Calculated properties

## scheelite-type MoCaO<sub>4</sub> (I4<sub>1</sub>/a), V<sub>O</sub>
r²SCAN with HSE06 band edges results
remark: further charges may be stable
emission linewidth at room temperature for electron capture by the +2 charge state: 0.70 eV

## ZnCdMgS<sub>3</sub> (R3m)
SevenNet-0 (machine-learned potential) results
remark: without LO-TO splitting
highest-frequency Γ mode without LO–TO splitting: 323 cm^-1